First-principles data

monoclinic Li4AlOsO6 [C2, #5] was studied in r2SCAN, where its energy above the convex hull equals 1 meV per atom, its cohesive energy equals 5.12 eV/atom, its density equals 5.47 g cm⁻³ and its ΔHf (incl. SOC) equals -2.194 eV/atom. trigonal K3TlBe2F8 [P-3m1, #164] was studied in r2SCAN, where its energy above the convex hull equals 59 meV per atom, its cohesive energy equals 4.47 eV/atom, its density equals 3.52 g cm⁻³ and its ΔHf (incl. SOC) equals -3.078 eV/atom. Within r²SCAN+rVV10, SrIn2As2 [P2/m] is found to have an energy above the convex hull of 13 meV per atom, a cohesive energy of 3.46 eV/atom and a density of 5.57 g cm⁻³. Within r2SCAN, adolfpateraite (KUO2(SO4)(OH)·H2O) is found to have an energy above the convex hull of 0.0 meV per atom, a cohesive energy of 4.80 eV/atom, a density of 4.23 g cm⁻³ and a ΔHf (incl. SOC) of -2.017 eV/atom. Within r2SCAN, CuUO4 [P21/c] is found to have an energy above the convex hull of 9 meV per atom, a cohesive energy of 5.86 eV/atom, a density of 7.72 g cm⁻³ and a ΔHf (incl. SOC) of -2.446 eV/atom. BiSc2NbO8 [Cmmm] was studied in r2SCAN, where its energy above the convex hull equals 66 meV per atom, its cohesive energy equals 5.99 eV/atom, its density equals 5.82 g cm⁻³ and its ΔHf (incl. SOC) equals -2.657 eV/atom. Within r2SCAN, monoclinic Ca2Zn2P3 [C2/m, #12] is found to have an energy above the convex hull of 14 meV per atom, a cohesive energy of 3.43 eV/atom and a density of 3.64 g cm⁻³. Within r2SCAN, orthorhombic La4SiO8 [Pnma, #62] is found to have an energy above the convex hull of 0.0 meV per atom, a cohesive energy of 6.95 eV/atom and a density of 5.89 g cm⁻³. Within r²SCAN+rVV10, trigonal ZrSeS [P3m1, #156] is found to have an energy above the convex hull of 0.0 meV per atom, a cohesive energy of 5.60 eV/atom and a density of 4.62 g cm⁻³. Within r2SCAN, monoclinic sodium bisulfate [P21/c, #14] is found to have an energy above the convex hull of 0.0 meV per atom, a cohesive energy of 4.15 eV/atom and a density of 2.42 g cm⁻³. Experimentally, NaHSO4 (P-1) has a cohesive energy of 651.4 kcal/mol (standard atomization enthalpy) and a density of 2440 kg/m³ (298 K). monoclinic C6H9N3O2 [P21, #4] was studied in r²SCAN+rVV10, where its energy above the convex hull equals 141 meV per atom, its cohesive energy equals 4.70 eV/atom and its density equals 1.53 g cm⁻³. tetragonal BiIn2Se4 [I4/m, #87] was studied in r²SCAN+rVV10, where its energy above the convex hull equals 82 meV per atom, its cohesive energy equals 3.18 eV/atom, its density equals 6.03 g cm⁻³ and its ΔHf (incl. SOC) equals -0.494 eV/atom. Within r²SCAN+rVV10, monoclinic Ba2VS4 [P21/m, #11] is found to have an energy above the convex hull of 17 meV per atom, a cohesive energy of 5.00 eV/atom and a density of 3.99 g cm⁻³. Within r2SCAN, orthorhombic NaPbIF2 [Cmcm, #63] is found to have an energy above the convex hull of 0.0 meV per atom, a cohesive energy of 3.56 eV/atom, a density of 5.86 g cm⁻³ and a ΔHf (incl. SOC) of -2.110 eV/atom. Within r²SCAN+rVV10, Tl3AsSe3 [R3m] is found to have an energy above the convex hull of 0.0 meV per atom, a cohesive energy of 2.97 eV/atom, a density of 7.63 g cm⁻³ and a ΔHf (incl. SOC) of -0.315 eV/atom. In experiments on it, the density is 7.7 g/cm³. Within r²SCAN+U, monoclinic Na3Fe(AsO4)(BO3) [P21/m, #11] is found to have an energy above the convex hull of 27 meV per atom and a density of 3.36 g cm⁻³.